DFT results

Cu3NS4 (No. 121), at the lattice parameters of Cu3BS4; DFT (PBEsol); density of electronic states g(E) within roughly 0.2 eV on either side of the Fermi level 0.337 states/eV per atom
Mg8Ag2In (Imm2), Cd substituting for In, 1 in 4; PET-MAD-S 1.6 (machine-learned potential); substitution energy E_sub 0.17 eV